ramsdellite MnO2 (Pnma) / MACE-MPA-0 (machine-learned potential) (remark: not the ground state) / unit cell volume (Z = 4): 128.6 Å³ / volume per atom: 10.71 Å³
Pb2AlNbO6 (P4/mmm) / LAK / unit cell volume (Z = 1): 126.3 Å³
NbIrSi (Pnma) / r2SCAN meta-GGA / unit cell volume: 177.8 Å³ / number of atoms in the cell: 12
MnFe4Ge3 (Im-3m) / rVV10 / unit cell volume: 190.5 Å³ / number of atoms in the cell: 16